Simulation summary

compound, symmetry, case, theory, remark, result, measured
tetragonal FeCr4Nb5, P4/mmm, -, r2SCAN, -, resistivity–mean free path product along the worst axis 15.2 ×10⁻¹⁶ Ω m²; spin polarization of the current -12 %, -
TlCuZrSe3, Cmcm, at 300 K, r2SCAN, -, median mean free path Λ of thermal energy carriers 3.1 nm; median heat-carrier speed 1.8 km/s; median phonon lifetime (heat-carrying modes) 1.6 ps, -
tetragonal Cs3Ge2I7, I4/mmm, -, r²SCAN+rVV10, -, energy above the ground-state hull 9 meV atom⁻¹; energy of cohesion 2.79 eV atom⁻¹; density 4.52 g/cm³; formation energy with SOC -1.055 eV atom⁻¹, -
BaPtO3, P63cm, -, r2SCAN, -, Psp 11.2 μC/cm²; upper bound on the polarization switching barrier 6.7 meV atom⁻¹; upper bound on the polar well depth 6.7 meV atom⁻¹; upper limit of the intrinsic coercive field 9.4 MV/cm; E_nonpolar − E_polar 6.7 meV atom⁻¹, -
tetragonal Pt2NbTi, P4/mmm, -, r2SCAN, -, magnetic transition temperature from mean-field theory (MFT) 353 K; θCW 353 K; bandwidth of spin-wave excitations 694 meV, -
tetragonal Pd4Zr3Sb4, I-42m, -, r2SCAN, -, bulk modulus K 111 GPa, -
IrTe2 deposited on ZnO(000-1), -, -, r2SCAN, -, interfacial energy 1.21 J m-2, -
hexagonal W4Hf9Se, P63/mmc, -, r2SCAN, -, elastic shear modulus 63.9 GPa; Young's modulus E 167 GPa; Poisson ratio 0.30; density 14.1 g/cm³; B 140 GPa; AU 0.25, -
calcium ferrite-type MgAl2O4, Pnma, electrons, r²SCAN with spin–orbit coupling, -, thermopower S with 1e+18 carriers/cm³ at 300 K -373 uV/K; thermopower S with 1e+19 carriers/cm³ at 300 K -186 uV/K; thermopower S with 1e+20 carriers/cm³ at 300 K -54 uV/K, -
triclinic CaB4O6F2, P-1, p-type conduction, HSE06 with spin–orbit coupling, "The holes are so heavy that they may hop rather than move in bands, which the calculation assumes", (S²σ/τ)_max at T = 300 K 9.4 ×10¹⁰ W/(m K² s); (S²σ/τ)_max at T = 600 K 7.8 ×10¹⁰ W/(m K² s); (S²σ/τ)_max at T = 900 K 6.1 ×10¹⁰ W/(m K² s), -
monoclinic Hf4NiS8, C2/m, -, r2SCAN, -, N(EF) with SOC 0.25 per eV per atom; spin-orbit-corrected cohesive energy E_coh 5.61 eV atom⁻¹, -
Cu2MgTe2, R-3m, -, HSE06+D3, -, computed smallest valence-to-conduction band separation at the same k-point 2.01 eV; density 6.50 g/cm³; signed distance to the hull of all other phases (positive above) 6 meV atom⁻¹, -
rhombohedral TiGa2BaO6, R3, -, r2SCAN, -, cell volume per atom 13.8 Å^3/atom, -
carbon dioxide phase III, -, at 1 GPa, HSE06+BSE, -, exciton binding energy (lowest direct state) 4.729 eV; refractive index at 589 nm including excitonic effects 1.534, "CO2 (solid, Pa-3) at ambient pressure: refractive index = 1.41 (at 589 nm)"
monoclinic lithium triniobate, P21/c, As substitutional on O (AsO), "the study of a defect (r²SCAN, along one configuration coordinate)", -, defect emission linewidth (FWHM) at T = 300 K 0.53 eV; defect Huang-Rhys factor S 8.1, -
hexagonal Ga2CuY2Ge, P-6m2, -, r2SCAN, -, elastic modulus c11 195 GPa; elastic modulus c12 60.2 GPa; elastic modulus c13 48.4 GPa; elastic modulus c33 113 GPa; elastic modulus c44 54.3 GPa, -